DFT results

Ag3F8 in P21/c, at 300 K
functional: r²SCAN
lattice thermal conductivity (a): 0.90 W/(m K)
lattice thermal conductivity (b): 1.1 W/(m K)
lattice thermal conductivity (c): 1.5 W/(m K)

B2 PtSc in Pm-3m, #221
functional: r²SCAN
mean interband ε2 from 800 to 2500 nm: 5.8

In₂Pt in C2/m, #12
functional: r²SCAN
states at the Fermi level: 0.33 per eV per atom

CsNaZnS2 in C2/c
functional: r²SCAN+D3(BJ)
mean electronic relative permittivity: 3.895
long-wavelength refractive index (mean over directions): 1.974

Tl₂TeI₆ in P2₁/c, #14
functional: vdW-DF2
energy of formation: -0.43 eV per atom

Cu₄Ge in P4/nbm, #125
functional: PET-OMAD-S (machine-learned potential)
remark: doubtful: it relaxed to a cell whose proportions differ from the given one's by over 8%
shear modulus (Hill average): 14.22 GPa
Young's modulus (Hill average): 41.12 GPa
elastic constant C11: 168.6 GPa
elastic constant C12: 123.5 GPa
elastic constant C13: 90.12 GPa
elastic constant C33: 200.5 GPa

NbCoO₄ in C2/m, #12, nitrogen substitutional on oxygen (NO), Wyckoff site 4i, x = 0.26, y = 0, z = 0.64
functional: r²SCAN with HSE06 band edges
zero phonon line (hole capture at charge -1): 2.24 eV
relaxation energy (hole capture at charge -1): 0.40 eV
mean phonon energy (hole capture at charge -1): 70 meV
lower bound on the Huang Rhys factor (hole capture at charge -1): 5.7
classical barrier to nonradiative capture (hole capture at charge -1): 2.13 eV
emission peak if radiative (hole capture at charge -1): 1.84 eV

Y₄CS₃ in I4/mmm, #139, chlorine substitutional on sulfur (ClS) (site 1 of 2), 1-in-12 replacement
functional: r²SCAN+rVV10
density of states within about 0.4 eV of the Fermi level: 0.303 states/eV per atom

Rb2CrH5 in P4/mmm, neutral Cr vacancy, 32-atom cell
functional: HSE06
remark: not the ground state
calculated widest gap near the Fermi level: 1.905 eV
calculated gap between filled and empty levels: 0.946 eV
net spin moment of the cell: 10 μB
largest spin moment on one atom: 2.938 μB

C16H14CaN2O4 in C2/c
functional: r²SCAN+rVV10
bulk modulus: 18 GPa

MgCu2Sn in P4/mmm
functional: LDA
volume: 15.3 Å³ per atom

AuKS in Pnma, #62
functional: r²SCAN
lowest optical phonon at the zone centre (negative if imaginary): 20.25 cm⁻¹